compound; symmetry; method; result
KOsAlH6; P312; hybrid DFT (HSE06); "unit cell volume (9 atoms) 103.9 Å³; volume per atom 11.54 Å³"
Hf2Nb2Ge3; C2/m; PET-MAD-S 1.6 (machine-learned potential); unit cell volume (14 atoms) 254.0 Å³
Ba2MoO4; I4/mmm; hybrid DFT (HSE06); "unit cell volume 214.0 Å³; number of formula units Z 2"
NaSrBiO3; Cc; r2SCAN+rVV10; "unit cell volume 385.7 Å³; number of formula units Z 4"